NbMoIr6 (space group P-6m2) was studied in DFT (r2SCAN), where its elastic constant (C11) equals 634 GPa, its elastic constant (C12) equals 200 GPa, its elastic constant (C13) equals 204 GPa, its elastic constant (C33) equals 684 GPa and its elastic constant (C44) equals 177 GPa.